DFT results

| crystal | space group | system | method | remark | result | expt. |
|---|---|---|---|---|---|---|
| GeHf2O6 | C222 | +2% biaxial strain in the (100) plane, other dimensions held | DFT-r2SCAN | doubtful | hole effective mass (harmonic mean over directions) 2.801 m₀ | - |
| rhombohedral CaCl6Sn2 | No. 166 | - | r2SCAN+rVV10 | - | net spin moment 0.00 μ_B/atom | - |
| tetragonal AsPd3 | No. 82 | - | DFT-r2SCAN | - | D_calc 10.69 g cm⁻³; energy relative to the most stable decomposition products -23 meV per atom; cohesive energy of the solid 4.16 eV per atom; Fermi-level density of states 0.38 per eV per atom | density = 10.88 g/cm³ (tetragonal, synthetic) |
| orthorhombic perovskite NbO3Rb | - | - | DFT-r2SCAN | - | incompressibility 94 GPa | - |